Crystal	Theory	Remark	Result
Pnnm OsAs2(101)/Pmn2_1 Te2SO7(010) stack	r2SCAN+rVV10	-	ideal work of separation 0.274 J m⁻²; shortest interatomic distance across the interface 2.22 Å; interface dipole Δ 0.364 eV
F-43m ZnS(110) on I41/amd TiO2(101)	r2SCAN+rVV10	-	ideal work of separation 1.00 J m⁻²; shortest interatomic distance across the interface 1.99 Å; interface dipole Δ 0.307 eV
R-3m Ba3As2O8(01-12)/Cmcm AgCuS(110) stack, coincidence cell 2	r2SCAN+rVV10	-	ideal work of separation 0.757 J m⁻²; shortest interatomic distance across the interface 1.93 Å; interface dipole Δ -1.26 eV
I4/mcm Ni2B(110)/P6_3/mmc Tl(0001) stack	r2SCAN+rVV10	-	ideal work of separation 2.33 J m⁻²; shortest interatomic distance across the interface 2.58 Å; contact potential difference 1.13 eV
Li(110) deposited on Ti-terminated Ti3SiC2(0001)	r2SCAN+rVV10	-	ideal work of separation 2.20 J m⁻²; adhesion energy Wad (capped at twice the metal's surface energy) 1.10 J m⁻²; Young contact angle θY 0 degrees; equilibrium interface separation deq 2.65 Å
P6422 TaSi2(0001) on P4/nmm LaCuOS(102), fit 3	r2SCAN+rVV10	this method failed a lab check: work of separation	ideal work of separation 1.64 J m⁻²
I4/mmm Ba4As2O(001)/F-43m AlP(110) stack	r2SCAN+rVV10	-	ideal work of separation 0.58 J m⁻²; shortest interatomic distance across the interface 2.50 Å; interface dipole Δ -1.79 eV
Fm-3m Pt(100)/Cmmm BiTi8O7(010) stack	r2SCAN+rVV10	-	ideal work of separation 3.99 J m⁻²; shortest interatomic distance across the interface 2.39 Å; contact potential difference 2.65 eV
Pm-3n W(111) on P-3m1 Mg3Sb2(0001)	r2SCAN+rVV10	this method failed a lab check: work of separation	ideal work of separation 2.80 J m⁻²
Ag(001) deposited on AlF3(10−10)	r2SCAN+rVV10	this method failed a lab check: a work of adhesion's change between two substrates	ideal work of separation 0.22 J m⁻²; adhesion energy Wad (capped at twice the metal's surface energy) 0.22 J m⁻²; Young contact angle θY 146 degrees
Pm-3m Sr3SnO(100)/Fm-3m HfN(100) stack	r2SCAN+rVV10	-	ideal work of separation 1.30 J m⁻²; shortest interatomic distance across the interface 2.77 Å; contact potential difference 1.29 eV
V(110) deposited on YOF(0001)	r2SCAN+rVV10	this method failed a lab check: a work of adhesion's change between two substrates	ideal work of separation 0.700 J m⁻²; adhesion energy Wad (capped at twice the metal's surface energy) 0.703 J m⁻²; Young contact angle θY 139 degrees
Os(0001) on OsO2(101) (rutile structure)	r2SCAN+rVV10	-	ideal work of separation 3.02 J m⁻²; adhesion energy Wad (capped at twice the metal's surface energy) 3.02 J m⁻²; Young contact angle θY 100 degrees; equilibrium interface separation deq 1.71 Å
P63mc CdSe(11-20) on P21 HfZrO4(001) [ferroelectric hafnia (100)]	r2SCAN+rVV10	-	ideal work of separation 0.642 J m⁻²; shortest interatomic distance across the interface 2.28 Å; interface dipole Δ -0.412 eV
P6_3/mmc Ti2AlN(10-10)/R-3m SrNiF6(11-20) stack	r2SCAN+rVV10	this method failed a lab check: work of separation	ideal work of separation 3.76 J m⁻²
Cmcm Y3Ge4(001)/Cmc2_1 Ge2ON2(110) stack, coincidence cell 2	r2SCAN+rVV10	this method failed a lab check: work of separation	ideal work of separation 2.26 J m⁻²
P-3m1 ZrTe2(0001)/P4/mmm CoPt(101) stack	r2SCAN+rVV10	-	ideal work of separation 1.12 J m⁻²; shortest interatomic distance across the interface 2.57 Å; contact potential difference -0.0350 eV
Pbcn Mo2C(101)/Fm-3m Pd(110) stack	r2SCAN+rVV10	-	ideal work of separation 4.70 J m⁻²; shortest interatomic distance across the interface 2.11 Å; contact potential difference -0.80 eV
Al(111) deposited on Sc-terminated ScB2(0001)	r2SCAN+rVV10	-	ideal work of separation 2.74 J m⁻²; adhesion energy Wad (capped at twice the metal's surface energy) 2.06 J m⁻²; Young contact angle θY 0 degrees; equilibrium interface separation deq 2.46 Å
I4/mcm FeSn2(110)/P4/mmm MnIr(101) stack	r2SCAN+rVV10	-	ideal work of separation 2.79 J m⁻²; shortest interatomic distance across the interface 2.62 Å; contact potential difference -0.52 eV
Pmmn Cu3Sn(100)/Fm-3m CoSi2(111) stack	r2SCAN+rVV10	-	ideal work of separation 2.39 J m⁻²; shortest interatomic distance across the interface 2.28 Å; contact potential difference -0.510 eV
Rh(001) deposited on MoO2(−101)	r2SCAN+rVV10	this method failed its lab check	ideal work of separation 2.70 J m⁻²; adhesion energy Wad (capped at twice the metal's surface energy) 2.70 J m⁻²; Young contact angle θY 97 degrees
Cmc2_1 Bi2SiO5(100)/P6_3mc GaN(11-20) stack	r2SCAN+rVV10	-	ideal work of separation 2.71 J m⁻²; shortest interatomic distance across the interface 1.89 Å; interface dipole Δ 0.565 eV
P-31m CdAs2O6(10-10)/P4_2/nmc HfO2(001) stack	r2SCAN+rVV10	-	ideal work of separation 2.76 J m⁻²; shortest interatomic distance across the interface 1.85 Å; interface dipole Δ 2.38 eV
Pm-3m ScAl3(110)/P4_2/mnm SnO2(100) stack	r2SCAN+rVV10	this method failed a lab check: work of separation	ideal work of separation 3.00 J m⁻²
Fd-3m Si(110)/F-43m CuCl(110) stack	r2SCAN+rVV10	-	work of separation W_sep 1.40 J m⁻²; shortest interatomic distance across the interface 2.21 Å; interface dipole Δ 0.40 eV
Pm-3m SrTiO3(100)/I4_1/a SrZnF4(001) stack	r2SCAN+rVV10	-	ideal work of separation 1.35 J m⁻²; shortest interatomic distance across the interface 2.05 Å; interface dipole Δ -0.30 eV
Pnma SrCaSn(100)/P6_3/mmc CaIn2P2(0001) stack	r2SCAN+rVV10	-	ideal work of separation 1.29 J m⁻²; shortest interatomic distance across the interface 2.81 Å; interface dipole Δ -2.39 eV
Cd(0001) deposited on LiNbO3(11−20)	r2SCAN+rVV10	this method failed a lab check: a work of adhesion's change between two substrates	ideal work of separation 0.40 J m⁻²; adhesion energy Wad (capped at twice the metal's surface energy) 0.40 J m⁻²; Young contact angle θY 97 degrees
F-43m AlP(110) on I-42m Cu2CdSnS4(103), fit 3	r2SCAN+rVV10	-	ideal work of separation 1.11 J m⁻²; shortest interatomic distance across the interface 2.20 Å; interface dipole Δ 0.567 eV
R-3m BaNiF6(10-10)/P4_32_12 ZnP2(001) stack	r2SCAN+rVV10	-	ideal work of separation 1.04 J m⁻²; shortest interatomic distance across the interface 1.62 Å; interface dipole Δ 2.71 eV
Ag(001) deposited on N-terminated Ta2N(−12−11)	r2SCAN+rVV10	-	ideal work of separation 2.21 J m⁻²; adhesion energy Wad (capped at twice the metal's surface energy) 2.21 J m⁻²; Young contact angle θY 44.7 degrees; equilibrium interface separation deq 1.52 Å